Computed values

According to r²SCAN+rVV10, Bi3 Se2 Te2 [C2/m] has an ω<sub>p</sub> of 3.84 eV, a root-mean-square Fermi velocity of 7.00 ×10⁵ m/s, a ρ·λ of 25.8 ×10⁻¹⁶ Ω m², a lowest Drude plasma frequency of 2.36 eV, a largest principal value of ω<sub>p</sub> of 5.13 eV and a resistivity–mean free path product along the best axis of 16.3 ×10⁻¹⁶ Ω m².
At the r2SCAN level, Ge1 Rh1 [P2<sub>1</sub>/c] shows an ω<sub>p</sub> of 1.63 eV, a root-mean-square Fermi velocity of 3.97 ×10⁵ m/s, a ρ·λ of 78.5 ×10⁻¹⁶ Ω m², a lowest Drude plasma frequency of 1.55 eV, a largest principal value of ω<sub>p</sub> of 1.76 eV and a resistivity–mean free path product along the best axis of 75.7 ×10⁻¹⁶ Ω m².
At the r2SCAN level, Ag1 In1 Sr1 [Pnma] shows an ω<sub>p</sub> of 3.11 eV, a root-mean-square Fermi velocity of 5.05 ×10⁵ m/s, a ρ·λ of 28.0 ×10⁻¹⁶ Ω m², a lowest Drude plasma frequency of 2.70 eV, a largest principal value of ω<sub>p</sub> of 3.35 eV and a resistivity–mean free path product along the best axis of 24.4 ×10⁻¹⁶ Ω m².
At the r²SCAN+rVV10 level, Bi2 Ca1 Rh1 [Cmcm] shows an ω<sub>p</sub> of 3.47 eV, a root-mean-square Fermi velocity of 6.36 ×10⁵ m/s, a ρ·λ of 27.0 ×10⁻¹⁶ Ω m², a lowest Drude plasma frequency of 2.41 eV, a largest principal value of ω<sub>p</sub> of 4.86 eV and a resistivity–mean free path product along the best axis of 14.2 ×10⁻¹⁶ Ω m².
At the r2SCAN level, Ca4 P1 Si1 [P4/mmm] shows an ω<sub>p</sub> of 2.63 eV, a root-mean-square Fermi velocity of 4.21 ×10⁵ m/s, a ρ·λ of 30.5 ×10⁻¹⁶ Ω m², a lowest Drude plasma frequency of 2.51 eV, a largest principal value of ω<sub>p</sub> of 2.85 eV and a resistivity–mean free path product along the best axis of 26.2 ×10⁻¹⁶ Ω m².
According to r2SCAN, La4ZnAl3 [R-3m] has an ω<sub>p</sub> of 2.77 eV, a root-mean-square Fermi velocity of 3.43 ×10⁵ m/s, a ρ·λ of 30.6 ×10⁻¹⁶ Ω m², a lowest Drude plasma frequency of 2.66 eV, a largest principal value of ω<sub>p</sub> of 2.82 eV and a resistivity–mean free path product along the best axis of 27.6 ×10⁻¹⁶ Ω m².
At the r2SCAN level, Ca6 Pd5 Zn1 [Immm] shows an ω<sub>p</sub> of 4.75 eV, a root-mean-square Fermi velocity of 8.21 ×10⁵ m/s, a ρ·λ of 19.0 ×10⁻¹⁶ Ω m², a lowest Drude plasma frequency of 4.61 eV, a largest principal value of ω<sub>p</sub> of 4.89 eV and a resistivity–mean free path product along the best axis of 16.9 ×10⁻¹⁶ Ω m².
According to r2SCAN, Ag1 In1 Sr4 [P2<sub>1</sub>/m] has an ω<sub>p</sub> of 1.93 eV, a root-mean-square Fermi velocity of 2.75 ×10⁵ m/s, a ρ·λ of 39.9 ×10⁻¹⁶ Ω m², a lowest Drude plasma frequency of 1.70 eV, a largest principal value of ω<sub>p</sub> of 2.14 eV and a resistivity–mean free path product along the best axis of 32.2 ×10⁻¹⁶ Ω m².
At the r2SCAN level, Ag1 Ga3 Mg2 [Fmmm] shows an ω<sub>p</sub> of 6.92 eV, a root-mean-square Fermi velocity of 10.3 ×10⁵ m/s, a ρ·λ of 11.4 ×10⁻¹⁶ Ω m², a lowest Drude plasma frequency of 5.68 eV, a largest principal value of ω<sub>p</sub> of 8.75 eV and a resistivity–mean free path product along the best axis of 7.94 ×10⁻¹⁶ Ω m².
According to r2SCAN, Al3 Au2 Hf3 Ni1 [P-62m] has an ω<sub>p</sub> of 2.62 eV, a root-mean-square Fermi velocity of 3.70 ×10⁵ m/s, a ρ·λ of 28.4 ×10⁻¹⁶ Ω m², a lowest Drude plasma frequency of 1.99 eV, a largest principal value of ω<sub>p</sub> of 3.57 eV and a resistivity–mean free path product along the best axis of 16.2 ×10⁻¹⁶ Ω m².
At the r2SCAN level, Mg1 Pt7 Si2 [I4/mmm] shows an ω<sub>p</sub> of 4.03 eV, a root-mean-square Fermi velocity of 4.68 ×10⁵ m/s, a ρ·λ of 16.3 ×10⁻¹⁶ Ω m², a lowest Drude plasma frequency of 3.80 eV, a largest principal value of ω<sub>p</sub> of 4.14 eV and a resistivity–mean free path product along the best axis of 16.0 ×10⁻¹⁶ Ω m².
According to r2SCAN, Ag2 Ga1 Mg3 Y3 [P-62m] has an ω<sub>p</sub> of 3.55 eV, a root-mean-square Fermi velocity of 4.09 ×10⁵ m/s, a ρ·λ of 17.2 ×10⁻¹⁶ Ω m², a lowest Drude plasma frequency of 2.75 eV, a largest principal value of ω<sub>p</sub> of 4.77 eV and a resistivity–mean free path product along the best axis of 10.1 ×10⁻¹⁶ Ω m².
According to r2SCAN, AgGa7 [Fm-3m] has an ω<sub>p</sub> of 9.19 eV, a root-mean-square Fermi velocity of 14.0 ×10⁵ m/s and a ρ·λ of 8.50 ×10⁻¹⁶ Ω m².
At the r2SCAN level, Al1 Ba2 Mg16 [R3m] shows an ω<sub>p</sub> of 2.88 eV, a root-mean-square Fermi velocity of 4.35 ×10⁵ m/s, a ρ·λ of 28.2 ×10⁻¹⁶ Ω m², a lowest Drude plasma frequency of 2.82 eV, a largest principal value of ω<sub>p</sub> of 2.99 eV and a resistivity–mean free path product along the best axis of 26.1 ×10⁻¹⁶ Ω m².
According to r2SCAN, Cu3 La2 Rh1 [Pmm2] has an ω<sub>p</sub> of 3.36 eV, a root-mean-square Fermi velocity of 3.73 ×10⁵ m/s, a ρ·λ of 17.8 ×10⁻¹⁶ Ω m², a lowest Drude plasma frequency of 2.90 eV, a largest principal value of ω<sub>p</sub> of 3.82 eV and a resistivity–mean free path product along the best axis of 14.4 ×10⁻¹⁶ Ω m².
According to r2SCAN, Ni5 Sb2 [C2/m] has an ω<sub>p</sub> of 4.24 eV, a root-mean-square Fermi velocity of 3.54 ×10⁵ m/s, a ρ·λ of 10.2 ×10⁻¹⁶ Ω m², a lowest Drude plasma frequency of 3.83 eV, a largest principal value of ω<sub>p</sub> of 4.53 eV and a resistivity–mean free path product along the best axis of 9.38 ×10⁻¹⁶ Ω m².